vdW-DF2 predicts that TaWTiC3 in R3 has a unit cell volume (hexagonal axes, 18 atoms) of 209.0 Å³. rigid-ion Morse (force field) predicts that MgZnO2 in I41/amd has a unit cell volume of 148.6 Å³ and a number of atoms in the cell of 16. DFT (PBE) gives cubic SnBaO₃ in Pm3̄m a unit cell volume of 72.80 Å³ and a number of atoms in the cell of 5. DFT (PBEsol) gives AlGa₃InSb₅ in Imm2 a unit cell volume (20 atoms) of 596.7 Å³ and a volume per atom of 29.83 Å³. PET-OMat-S (machine-learned potential) gives Mo₃W in P2₁/m a unit cell volume of 130.0 Å³ and a number of formula units Z of 2. hybrid DFT (HSE06) predicts that K₂GeSiS₄ in Pmn2₁ has a unit cell volume (16 atoms) of 473.6 Å³. PET-OMat-S (machine-learned potential) predicts that Al₃InP₂Sb₂ in Cm has a unit cell volume of 422.4 Å³ and a number of atoms in the cell of 16. DFT (r2SCAN) predicts that WSe₃ in P4/nmm has a unit cell volume of 280.7 Å³, a number of formula units Z of 2 and a volume per atom of 35.09 Å³. r2SCAN+rVV10 gives Sn₂MoS₃Se₃ in R3 a unit cell volume (hexagonal axes) of 640.7 Å³, a number of formula units Z of 3 and a volume per atom of 23.73 Å³. PBE+D3(BJ) predicts that GaAl₂In₉Te₃Se₉ in P31m has a unit cell volume of 715.9 Å³ and a number of formula units Z of 1. r2SCAN+rVV10 predicts that Cd3PtGa3Ge2 in P-62m has a unit cell volume (9 atoms) of 169.4 Å³. DFT (r2SCAN) gives Ga₃PdSr₂ in Fmmm a unit cell volume (Z = 8) of 1215 Å³. r2SCAN+rVV10 gives BiLi₂SbSe₂S₂ in R3̄m a unit cell volume (hexagonal axes) of 528.7 Å³ and a number of atoms in the cell of 24. PET-OMat-S (machine-learned potential) gives Pt₄NiCo₃ in Im3̄m a unit cell volume (16 atoms) of 216.3 Å³. DFT (r2SCAN) predicts that Zr₂TaN₃ in I4/mmm has a unit cell volume of 138.8 Å³, a number of formula units Z of 2 and a volume per atom of 11.57 Å³. DFT (r2SCAN) gives IrCuO₃ in P1̄ a unit cell volume of 837.6 Å³, a number of atoms in the cell of 80 and a volume per atom of 10.47 Å³. DFT (r2SCAN) predicts that TiLa₂N₃ in Immm has a unit cell volume of 190.1 Å³, a number of formula units Z of 2 and a volume per atom of 15.84 Å³. DFT (PBEsol) gives AlYO3 in R-3 a unit cell volume (hexagonal axes, Z = 6) of 335.8 Å³. DFT (PBE) gives Y₄O₄TeSe in Cmmm a unit cell volume of 373.6 Å³ and a number of formula units Z of 2. DFT (PBEsol) predicts that TaTiC in R3m has a unit cell volume (hexagonal axes, 9 atoms) of 119.2 Å³ and a volume per atom of 13.25 Å³. DFT (PBE) predicts that cubic ZrN has a unit cell volume (Z = 4) of 96.32 Å³. SevenNet-0+D3(BJ) (machine-learned potential) gives Zr₃HfSe₈ in P4̄2m a unit cell volume of 277.3 Å³, a number of atoms in the cell of 12 and a volume per atom of 23.10 Å³. r2SCAN+D3(BJ) predicts that Bi₂Li₅K in P3m1 has a unit cell volume of 202.2 Å³, a number of atoms in the cell of 8 and a volume per atom of 25.28 Å³. DFT (r2SCAN) gives Bi₂Ba₃O₆ in I4/mmm a unit cell volume of 425.3 Å³, a number of formula units Z of 2 and a volume per atom of 19.33 Å³.